First-principles data

With DFT-PBEsol, we obtain for LaAl2Ge2 in P-3m1, No. 164 (uniaxially strained by -1% along [0001]) a bulk resistivity at room temperature of 21.5 μΩ cm.